First-principles data

crystal, space group, theory, remark, result
CoSn-type PbRh, -, r2SCAN meta-GGA, -, volume of the conventional unit cell 125.7 Å³; number of atoms in the cell 6
B2 RhHo, -, optB86b-vdW, -, volume of the conventional unit cell 38.50 Å³; number of formula units Z 1; volume per atom 19.25 Å³
LaPt3Al2, P6/mmm, r2SCAN meta-GGA, -, volume of the conventional unit cell 108.9 Å³; number of atoms in the cell 6
Ni2Ru4Lu3Y3, I4/mmm, r2SCAN meta-GGA, -, volume of the conventional unit cell 448.4 Å³; number of atoms in the cell 24
Pt3Ge, R-3, r2SCAN meta-GGA, -, volume of the conventional unit cell (hexagonal axes) 386.4 Å³; number of atoms in the cell 24; volume per atom 16.10 Å³
titanium diphosphide (TiP2), P4/nmm, r2SCAN+rVV10, -, volume of the conventional unit cell 85.08 Å³; number of formula units Z 2
Co2CaSi4O12, C2, r2SCAN+U, -, volume of the conventional unit cell (Z = 2) 425.2 Å³; volume per atom 11.19 Å³
NiUBa2O6, Fm-3m, PBEsol+U, -, volume of the conventional unit cell 573.3 Å³; number of formula units Z 4
PbNi9Fe2, P4/mmm, r2SCAN meta-GGA, -, volume of the conventional unit cell (Z = 1) 140.6 Å³
RuCo3Ta2, R-3m, PET-OMat-S (machine-learned potential), -, volume of the conventional unit cell (hexagonal axes) 241.0 Å³; number of atoms in the cell 18
Mo6V3Nb, P-1, r2SCAN meta-GGA, -, volume of the conventional unit cell (Z = 2) 302.0 Å³
Sr2Ca2Cu2Fe2O9, P4/mmm, r2SCAN+U, -, volume of the conventional unit cell (Z = 1) 209.8 Å³; volume per atom 12.34 Å³
Al3InSb2As2, Cm, MACE-MPA-0 (machine-learned potential), -, volume of the conventional unit cell 444.5 Å³; number of formula units Z 2
rutile-type iridium oxide, -, vdW-DF3-opt2, -, volume of the conventional unit cell 64.20 Å³; number of formula units Z 2
CSi7, R3, MEAM (force field), -, volume of the conventional unit cell (hexagonal axes) 374.4 Å³; number of formula units Z 3; volume per atom 15.60 Å³
NbTiO4, Pnc2, MACE-MPA-0 (machine-learned potential), -, volume of the conventional unit cell 137.8 Å³; number of formula units Z 2; volume per atom 11.48 Å³
MgRuIn2, Cmcm, DFT (PBEsol), -, volume of the conventional unit cell 308.1 Å³; number of atoms in the cell 16
strontium dithionate (SrS2O6), R3, rVV10, -, volume of the conventional unit cell (hexagonal axes) 506.3 Å³; number of formula units Z 3; volume per atom 18.75 Å³
Zr2HfN3, P-3m1, DFT (PBEsol), -, volume of the conventional unit cell 69.89 Å³; number of formula units Z 1; volume per atom 11.65 Å³
C8H16O6S4Sn, C2/c, r2SCAN+rVV10, -, volume of the conventional unit cell 1515 Å³; number of atoms in the cell 140; volume per atom 10.82 Å³
cubic boron phosphide, -, PET-OMat-S (machine-learned potential), -, volume of the conventional unit cell (Z = 4) 93.94 Å³
Na2O, Fm-3m, DFT (PBEsol), -, volume of the conventional unit cell (12 atoms) 170.0 Å³; volume per atom 14.17 Å³
CrAgKO4, I-4, DFT (PBEsol), -, volume of the conventional unit cell (14 atoms) 276.5 Å³
PbSnMo6, Pm-3, DFT (PBEsol), -, volume of the conventional unit cell (Z = 1) 131.9 Å³
Ga4Mg2O2S5Cl2, P-3m1, r2SCAN+rVV10, -, volume of the conventional unit cell (30 atoms) 558.6 Å³; volume per atom 18.62 Å³
WMo2Ta6Ti3, Immm, PET-OMAD-S (machine-learned potential), -, volume of the conventional unit cell 401.7 Å³; number of atoms in the cell 24
NbLa2AsO8, I-4m2, MS-PBEl, -, volume of the conventional unit cell (24 atoms) 385.5 Å³
CdHgSeTe, Pmm2, revPBE+D3(BJ), -, volume of the conventional unit cell 126.6 Å³; number of formula units Z 1
Ni3O4, Cmmm, HSE06 hybrid DFT, not the ground state; doubtful: it relaxed to a cell whose proportions differ from the given one's by over 8%, volume of the conventional unit cell 133.6 Å³; number of formula units Z 2
NbHf2CN2, P3m1, DFT (PBEsol), -, volume of the conventional unit cell 68.13 Å³; number of atoms in the cell 6
Ti2CSe, P6_3/mmc, r2SCAN meta-GGA, -, volume of the conventional unit cell (Z = 2) 107.4 Å³
FeLaSiH, P4/nmm, r2SCAN meta-GGA, -, volume of the conventional unit cell (8 atoms) 132.9 Å³